Simulation summary

r2SCAN shifted to the HSE06 gap + spin-orbit coupling gives KBi(IO3)3(OH) in P-1, #2 a zero-frequency electronic refractive index of 2.03, a high-frequency dielectric constant ε∞ of 4.13, an index of refraction n for 589 nm light of 2.10, a birefringence Δn at long wavelengths of 0.156, an optical birefringence at 589 nm of 0.175 and an Abbe coefficient of 20.
r2SCAN shifted to the HSE06 gap gives Zn3MnS4 in P-43m, #215 a zero-frequency electronic refractive index of 2.28, a high-frequency dielectric constant ε∞ of 5.20, an index of refraction n for 589 nm light of 2.38, an Abbe coefficient of 18, a photon energy hν at the 1 per micron onset of direct absorption of 3.25 eV and a computed energy difference ΔE (absorption onset minus band gap) of 0.06 eV.
r2SCAN shifted to the HSE06 gap + spin-orbit coupling gives CsAu3Se2 in P-3m1, #164 a zero-frequency electronic refractive index of 2.57, a high-frequency dielectric constant ε∞ of 6.60, an index of refraction n for 589 nm light of 2.86, a birefringence Δn at long wavelengths of 0.151, an optical birefringence at 589 nm of 0.271 and a photon energy hν at the 1 per micron onset of direct absorption of 2.42 eV.
r2SCAN shifted to the HSE06 gap + spin-orbit coupling predicts that LiAcOI2 in P4/nmm has a zero-frequency electronic refractive index of 2.04, a high-frequency dielectric constant ε∞ of 4.17, an index of refraction n for 589 nm light of 2.10, a birefringence Δn at long wavelengths of 0.032, an optical birefringence at 589 nm of 0.034 and an Abbe coefficient of 27.